First-principles data

| Formula | Symmetry | Theory | Result |
|---|---|---|---|
| Mn3Ga | Fm-3m | DFT (LDA) | cell volume V 176.7 Å³; number of formula units Z 4 |
| orthorhombic cadmium mercury zinc telluride CdHg2Zn2Te5 | Imm2, no. 44 | PET-OMAD-S (machine-learned potential) | cell volume (20 atoms) 635.9 Å³ |
| tetragonal Co2TmB2C | I4/mmm, no. 139 | PET-OMat-S (machine-learned potential) | cell volume V (12 atoms) 126.7 Å³ |
| Sc3Au3Zn2Sn | Amm2 | DFT-PBEsol | cell volume (18 atoms) 331.7 Å³ |
| monoclinic Si5GeN8 | Pm, no. 6 | PET-OMat-S (machine-learned potential) | volume of the conventional unit cell 153.2 Å³; number of formula units Z 1; volume per atom 10.95 Å³ |
| cubic boron arsenide | - | PET-OMat-S+D3(BJ) (machine-learned potential) | unit cell volume 108.7 Å³; number of formula units Z 4 |
| hexagonal Sr-Ca-Rh-Pd compound Sr3Ca3RhPd2 | P-62m, no. 189 | DFT-r2SCAN | unit-cell volume 259.6 Å³; number of atoms in the cell 9 |
| tetragonal V-Cr-Ni compound VCrNi8 | P4/m, no. 83 | mBEEF | volume of the conventional unit cell (10 atoms) 105.3 Å³ |
| monoclinic TiHfSe2Te2 | C2/m, no. 12 | rev-vdW-DF2 | volume of the conventional unit cell 309.8 Å³; number of formula units Z 2 |
| CsLi2LaAs2 | P-3m1 | DFT-r2SCAN | unit cell volume (Z = 1) 164.9 Å³ |
| Sr2GaNbO6 | I4/m | DFT-r2SCAN | unit-cell volume (20 atoms) 245.2 Å³; volume per atom 12.26 Å³ |
| triclinic Ag-Al compound Ag4Al7 | P1, no. 1 | DFT-r2SCAN | cell volume (Z = 1) 180.8 Å³ |
| orthorhombic sodium silver mercury fluoride Na4AgHgF8 | Cmmm, no. 65 | DFT-r2SCAN | conventional cell volume (Z = 2) 397.9 Å³; volume per atom 14.21 Å³ |
| ZrTa2Hf3 | P4/mmm | SevenNet-0 (machine-learned potential) | unit-cell volume 126.1 Å³; number of formula units Z 1; volume per atom 21.01 Å³ |
| trigonal magnesium silver telluride MgAg2Te2 | P-3m1, no. 164 | DFT (LDA) | unit cell volume 117.8 Å³; number of atoms in the cell 5 |
| cubic Laves phase lanthanum dialuminide | - | DFT (LDA) | conventional cell volume 510.5 Å³; number of formula units Z 8; volume per atom 21.27 Å³ |
| triclinic C14H16NiO2P2Se4 | P-1, no. 2 | r2SCAN+rVV10 | unit-cell volume 457.5 Å³; number of atoms in the cell 39; volume per atom 11.73 Å³ |
| Ta5W | P4/mmm | GAM | unit-cell volume 107.2 Å³; number of atoms in the cell 6; volume per atom 17.87 Å³ |
| LaOI | P4/nmm | r2SCAN+D4 | volume of the conventional unit cell 160.5 Å³; number of atoms in the cell 6 |
| monoclinic barium vanadium antimonide BaV2Sb2 | P2_1/m, no. 11 | DFT-r2SCAN | unit-cell volume 829.8 Å³; number of atoms in the cell 30 |
| hexagonal lanthanum platinum phosphide LaPtP | P-6m2, no. 187 | DFT-r2SCAN | cell volume 63.69 Å³; number of formula units Z 1 |
| hexagonal Cu2Li2SeTe | P-6m2, no. 187 | DFT-PBEsol | unit cell volume 107.6 Å³; number of formula units Z 1 |
| cubic K2GeH6 | Fm-3m, no. 225 | DFT (LDA) | volume of the conventional unit cell (Z = 4) 434.4 Å³; volume per atom 12.07 Å³ |
| tetragonal Zn4SSeTe2 | P-4m2, no. 115 | PET-OMat-S (machine-learned potential) | unit cell volume 204.8 Å³; number of formula units Z 1 |
| tetragonal Au-Cd-Al compound Au7CdAl2 | I4/mmm, no. 139 | DFT-r2SCAN | unit-cell volume (20 atoms) 365.0 Å³ |
| orthorhombic lead mercury selenide PbHg4Se5 | Imm2, no. 44 | MACE-MPA-0 (machine-learned potential) | conventional cell volume (20 atoms) 658.9 Å³ |
| KBaP | F-43m | DFT-PBEsol | cell volume V 427.8 Å³; number of formula units Z 4 |
| tetragonal strontium platinum germanide SrPtGe3 | I4mm, no. 107 | PET-OMat-S (machine-learned potential) | unit-cell volume (Z = 2) 211.4 Å³ |
| tetragonal strontium hafnium titanium oxide Sr2HfTiO6 | I4/m, no. 87 | MACE-MPA-0 (machine-learned potential) | cell volume V (20 atoms) 261.7 Å³; volume per atom 13.08 Å³ |
| ZrSi3Ge4 | R3m | DFT-r2SCAN | unit cell volume (hexagonal axes) 553.3 Å³; number of atoms in the cell 24 |
| orthorhombic cobalt nickel silicide CoNiSi2 | Pmn2_1, no. 31 | DFT-PBEsol | unit cell volume (Z = 2) 92.75 Å³ |
| trigonal Al8P3Sb5 | P3m1, no. 156 | BEEF-vdW | conventional cell volume (16 atoms) 426.2 Å³ |